Simulation summary

Formula & Space group & Theory & Average volume per atom [Å3/atom] \\
\hline
K2GaAlO4 & P2/m & HSE06 & 11.6 \\
TlLaS$_2$ & No. 160 & SCAN0 & 29.4 \\